DFT results

Cd2AsBr [R-3m, no. 166] was studied in MACE-MPA-0 (machine-learned potential), where its volume of the conventional unit cell (hexagonal axes, 12 atoms) equals 313.2 Å³.
Li2BaSn [P63mc, no. 186] was studied in r2SCAN, where its cell volume V (Z = 2) equals 246.4 Å³.
NiAs-type TiAs was studied in LDA, where its conventional cell volume equals 66.86 Å³ and its number of atoms in the cell equals 4.
Within PBEsol, monoclinic GaTe is found to have a cell volume of 716.9 Å³, a number of atoms in the cell of 24 and a volume per atom of 29.87 Å³.
TiMo5 [P4/mmm, no. 123] was studied in PBE, where its volume of the unit cell equals 94.90 Å³ and its number of formula units Z equals 1.
Within r2SCAN, Cu3VTeS3 [R3m] is found to have a volume of the unit cell (hexagonal axes) of 500.2 Å³ and a number of atoms in the cell of 24.
Within r2SCAN, BiSb5Te8 [Immm, no. 71] is found to have a unit-cell volume (28 atoms) of 952.9 Å³ and a volume per atom of 34.03 Å³.
Within PBEsol, ScMnGe [Pnma, no. 62] (remark: not the ground state) is found to have a conventional cell volume of 189.7 Å³ and a number of atoms in the cell of 12.
Within r²SCAN+D3, SbAs3Te6 [Pm] is found to have a unit cell volume (20 atoms) of 595.6 Å³.
Within r2SCAN, Y3AlO6 [Cmc21] is found to have a volume of the conventional unit cell (Z = 4) of 521.6 Å³ and a volume per atom of 13.04 Å³.
Within r2SCAN, BaZnSb [Immm, no. 71] is found to have a unit-cell volume of 383.6 Å³ and a number of formula units Z of 4.
Zn4SiGeO8 [I-4] was studied in rigid-ion Morse (force field), where its cell volume V equals 327.7 Å³, its number of atoms in the cell equals 28 and its volume per atom equals 11.70 Å³.